When trigonal Br6 Ce1 Li1 Tl1 (P3̄1c, No. 163) is calculated with r2SCAN+rVV10, the field gradient Vzz (Li) is -0.008 ×10²¹ V/m², the field gradient's asymmetry (Li) is 0.00, the quadrupole coupling size (Li) is 0.0081 MHz, the highest NQR line (Li) is 0.004 MHz, the field gradient Vzz (Tl) is -0.74 ×10²¹ V/m² and the field gradient's asymmetry (Tl) is 0.00.

When orthorhombic Mg1 P1 Rh1 (Pnma, No. 62) is calculated with r2SCAN meta-GGA, the field gradient Vzz (Mg) is -0.58 ×10²¹ V/m², the field gradient's asymmetry (Mg) is 0.52, the quadrupole coupling size (Mg) is 2.79 MHz, the highest NQR line (Mg) is 0.798 MHz, the field gradient Vzz (Rh) is 6.94 ×10²¹ V/m² and the field gradient's asymmetry (Rh) is 0.48.

We ran r2SCAN meta-GGA on monoclinic O4 Sc4 Se4 Ti1 (C2/m, No. 12) and found that its field gradient Vzz (Ti) is -8.04 ×10²¹ V/m², its field gradient's asymmetry (Ti) is 0.31, its quadrupole coupling size (Ti) is 48.0 MHz and its highest NQR line (Ti) is 10.2 MHz.

When tetragonal F1 Se2 Sn1 Sr1 (P4/nmm, No. 129) is calculated with r2SCAN meta-GGA, the field gradient Vzz (Sr) is 1.61 ×10²¹ V/m², the field gradient's asymmetry (Sr) is 0.00, the quadrupole coupling size (Sr) is 11.9 MHz, the highest NQR line (Sr) is 1.98 MHz, the field gradient Vzz (Sn) is -15.0 ×10²¹ V/m² and the field gradient's asymmetry (Sn) is 0.00.

When rhombohedral Ca2 Ni15 Zn2 (R3̄m, No. 166) is calculated with r2SCAN meta-GGA, the field gradient Vzz (Ca) is 1.98 ×10²¹ V/m², the field gradient's asymmetry (Ca) is 0.00, the quadrupole coupling size (Ca) is 1.95 MHz, the highest NQR line (Ca) is 0.419 MHz, the field gradient Vzz (Zn) is 4.40 ×10²¹ V/m² and the field gradient's asymmetry (Zn) is 0.00.

We ran r2SCAN+U on triclinic H1 K1 Mn1 O10 P3 (P1̄, No. 2) and found that its field gradient Vzz (K) is 2.36 ×10²¹ V/m², its field gradient's asymmetry (K) is 0.49, its quadrupole coupling size (K) is 3.43 MHz and its highest NQR line (K) is 1.79 MHz.

When monoclinic Al1 S4 Th1 Tl1 (P2₁/m, No. 11) is calculated with r2SCAN+rVV10, the field gradient Vzz (Tl) is 5.28 ×10²¹ V/m², the field gradient's asymmetry (Tl) is 0.62, the field gradient Vzz (Al) is -1.48 ×10²¹ V/m², the field gradient's asymmetry (Al) is 0.10, the quadrupole coupling size (Al) is 5.26 MHz and the highest NQR line (Al) is 1.57 MHz.

We ran r2SCAN meta-GGA on BaRuF6 (R-3m) and found that its field gradient Vzz (Ba) is 4.69 ×10²¹ V/m², its field gradient's asymmetry (Ba) is 0.72, its quadrupole coupling size (Ba) is 26.8 MHz, its highest NQR line (Ba) is 14.5 MHz, its field gradient Vzz (Ru) is 24.7 ×10²¹ V/m² and its field gradient's asymmetry (Ru) is 0.46.

When C15 ZrNi₂ is calculated with r2SCAN meta-GGA, the field gradient Vzz (Zr) is 0.00 ×10²¹ V/m², the field gradient Vzz (Ni) is -2.06 ×10²¹ V/m², the field gradient's asymmetry (Ni) is 0.00, the quadrupole coupling size (Ni) is 8.07 MHz and the highest NQR line (Ni) is 4.03 MHz.

We ran r2SCAN meta-GGA on Sc2Co2Si (C2/c) and found that its field gradient Vzz (Sc) is 3.17 ×10²¹ V/m², its field gradient's asymmetry (Sc) is 0.92, its quadrupole coupling size (Sc) is 16.9 MHz, its highest NQR line (Sc) is 3.29 MHz, its field gradient Vzz (Co) is 0.68 ×10²¹ V/m² and its field gradient's asymmetry (Co) is 0.40.

When monoclinic Cu1 Pd1 Te3 (P2₁/m, No. 11) is calculated with r2SCAN+rVV10, the field gradient Vzz (Cu) is -1.55 ×10²¹ V/m², the field gradient's asymmetry (Cu) is 0.68, the quadrupole coupling size (Cu) is 8.22 MHz, the highest NQR line (Cu) is 4.41 MHz, the field gradient Vzz (Pd) is -0.34 ×10²¹ V/m² and the field gradient's asymmetry (Pd) is 1.

When VWRhIr (I-4m2) is calculated with r2SCAN meta-GGA, the field gradient Vzz (V) is 2.39 ×10²¹ V/m², the field gradient's asymmetry (V) is 0.00, the quadrupole coupling size (V) is 3.00 MHz, the highest NQR line (V) is 0.643 MHz and the field gradient's asymmetry (W) is 0.00.

When cubic O19 Sb6 Sr4 (I23, No. 197) is calculated with r2SCAN meta-GGA, the field gradient Vzz (Sr) is -2.83 ×10²¹ V/m², the field gradient's asymmetry (Sr) is 0.00, the quadrupole coupling size (Sr) is 20.9 MHz, the highest NQR line (Sr) is 3.48 MHz, the field gradient Vzz (Sb) is 2.17 ×10²¹ V/m² and the field gradient's asymmetry (Sb) is 0.13.

We ran r2SCAN meta-GGA on trigonal As2 Ba1 Pd2 Y1 (P3̄m1, No. 164) and found that its field gradient Vzz (As) is -10.8 ×10²¹ V/m², its field gradient's asymmetry (As) is 0.00, its quadrupole coupling size (As) is 81.0 MHz and its highest NQR line (As) is 40.5 MHz.

We ran r2SCAN meta-GGA on cubic As4 Na8 V1 (Fd3̄m, No. 227) and found that its field gradient Vzz (V) is 0.00 ×10²¹ V/m², its field gradient Vzz (As) is -2.33 ×10²¹ V/m², its field gradient's asymmetry (As) is 0.00, its quadrupole coupling size (As) is 17.6 MHz and its highest NQR line (As) is 8.78 MHz.

We ran r2SCAN meta-GGA on triclinic Lu2 O16 Rb2 Te6 (P1̄, No. 2) and found that its field gradient Vzz (Rb) is 3.33 ×10²¹ V/m², its field gradient's asymmetry (Rb) is 0.95, its quadrupole coupling size (Rb) is 10.8 MHz and its highest NQR line (Rb) is 6.14 MHz.

We ran r2SCAN+rVV10 on triclinic MgS₂O₆·6H₂O (P1̄, No. 2) and found that its field gradient Vzz (Mg) is -0.179 ×10²¹ V/m², its field gradient's asymmetry (Mg) is 0.72, its quadrupole coupling size (Mg) is 0.863 MHz, its highest NQR line (Mg) is 0.239 MHz, its field gradient Vzz (S) is -0.64 ×10²¹ V/m² and its field gradient's asymmetry (S) is 0.43.

We ran r2SCAN+rVV10 on C6H16Cl2GeP2 (C2/c) and found that its field gradient Vzz (Ge) is 16.1 ×10²¹ V/m², its field gradient's asymmetry (Ge) is 0.95, its quadrupole coupling size (Ge) is 76.4 MHz, its highest NQR line (Ge) is 11.8 MHz, its field gradient Vzz (P) is -3.81 ×10²¹ V/m² and its field gradient's asymmetry (P) is 0.17.

When orthorhombic B2 Gd1 Os1 (Pnma, No. 62) is calculated with r2SCAN meta-GGA, the field gradient Vzz (Gd) is 8.02 ×10²¹ V/m², the field gradient's asymmetry (Gd) is 0.14, the quadrupole coupling size (Gd) is 246 MHz, the highest NQR line (Gd) is 124 MHz and the field gradient's asymmetry (B) is 0.89.

When monoclinic Cs3 O6 Rb2 U1 (C2/m, No. 12) is calculated with r2SCAN meta-GGA, the field gradient Vzz (Rb) is 8.89 ×10²¹ V/m², the field gradient's asymmetry (Rb) is 0.14, the quadrupole coupling size (Rb) is 28.7 MHz and the highest NQR line (Rb) is 14.4 MHz.

We ran r2SCAN meta-GGA on CaPt2GaSn (P4/nmm) and found that its field gradient Vzz (Ca) is 1.27 ×10²¹ V/m², its field gradient's asymmetry (Ca) is 0.00, its quadrupole coupling size (Ca) is 1.25 MHz, its highest NQR line (Ca) is 0.268 MHz, its field gradient Vzz (Ga) is -1.93 ×10²¹ V/m² and its field gradient's asymmetry (Ga) is 0.00.

When orthorhombic Cu2 Sc7 Te2 (Imm2, No. 44) is calculated with r2SCAN meta-GGA, the field gradient Vzz (Cu) is 2.97 ×10²¹ V/m², the field gradient's asymmetry (Cu) is 0.59, the quadrupole coupling size (Cu) is 15.8 MHz and the highest NQR line (Cu) is 8.35 MHz.

We ran r2SCAN meta-GGA on tetragonal As1 La4 Sn2 (I4̄2d, No. 122) and found that its field gradient Vzz (As) is 7.86 ×10²¹ V/m², its field gradient's asymmetry (As) is 0.00, its quadrupole coupling size (As) is 59.1 MHz and its highest NQR line (As) is 29.5 MHz.

When monoclinic Ag5 La4 Pd2 (P2/m, No. 10) is calculated with r2SCAN meta-GGA, the field gradient Vzz (Pd) is 12.7 ×10²¹ V/m², the field gradient's asymmetry (Pd) is 0.72, the quadrupole coupling size (Pd) is 203 MHz and the highest NQR line (Pd) is 56.4 MHz.

We ran r2SCAN meta-GGA on hexagonal B1 Mn1 Nb1 (P6̄2m, No. 189) and found that its field gradient Vzz (Nb) is -2.23 ×10²¹ V/m², its field gradient's asymmetry (Nb) is 0.56, its quadrupole coupling size (Nb) is 17.2 MHz, its highest NQR line (Nb) is 2.80 MHz, its field gradient Vzz (Mn) is 5.21 ×10²¹ V/m² and its field gradient's asymmetry (Mn) is 0.44.

We ran r2SCAN meta-GGA on orthorhombic Cu3 Rh1 Y4 (Pmm2, No. 25) and found that its field gradient Vzz (Rh) is -5.90 ×10²¹ V/m² and its field gradient's asymmetry (Rh) is 0.24.

When tetragonal B1 Mo4 Si1 (P4/mcc, No. 124) is calculated with r2SCAN meta-GGA, the field gradient Vzz (Mo) is 3.47 ×10²¹ V/m², the field gradient's asymmetry (Mo) is 0.38, the quadrupole coupling size (Mo) is 1.84 MHz, the highest NQR line (Mo) is 0.539 MHz, the field gradient Vzz (Si) is 3.31 ×10²¹ V/m² and the field gradient's asymmetry (Si) is 0.00.

When Y2HfO5 (Cmcm) is calculated with r2SCAN meta-GGA, the field gradient Vzz (Y) is 6.11 ×10²¹ V/m², the field gradient's asymmetry (Y) is 0.45, the field gradient Vzz (Hf) is 20.4 ×10²¹ V/m², the field gradient's asymmetry (Hf) is 0.99, the quadrupole coupling size (Hf) is 1666 MHz and the highest NQR line (Hf) is 319 MHz.

We ran r2SCAN meta-GGA on orthorhombic C2 Rh1 Sr1 (Amm2, No. 38) and found that its field gradient Vzz (C) is -3.51 ×10²¹ V/m² and its field gradient's asymmetry (C) is 0.38.

When ZnAlON (Pca21) is calculated with r2SCAN meta-GGA, the field gradient Vzz (Zn) is 19.8 ×10²¹ V/m², the field gradient's asymmetry (Zn) is 0.08, the quadrupole coupling size (Zn) is 58.3 MHz, the highest NQR line (Zn) is 17.5 MHz, the field gradient Vzz (Al) is -3.88 ×10²¹ V/m² and the field gradient's asymmetry (Al) is 0.26.

When orthorhombic Cr2 O8 Sb1 Zr1 (Cmmm, No. 65) is calculated with r2SCAN+U, the field gradient Vzz (Cr) is -2.54 ×10²¹ V/m², the field gradient's asymmetry (Cr) is 0.12, the quadrupole coupling size (Cr) is 9.23 MHz, the highest NQR line (Cr) is 4.62 MHz, the field gradient Vzz (Zr) is 10.3 ×10²¹ V/m² and the field gradient's asymmetry (Zr) is 0.21.

When tetragonal B2 Nb1 Ta2 (P4/mbm, No. 127) is calculated with r2SCAN meta-GGA, the field gradient Vzz (Ta) is -2.47 ×10²¹ V/m², the field gradient's asymmetry (Ta) is 0.82, the quadrupole coupling size (Ta) is 189 MHz, the highest NQR line (Ta) is 37.7 MHz, the field gradient Vzz (Nb) is 1.67 ×10²¹ V/m² and the field gradient's asymmetry (Nb) is 0.00.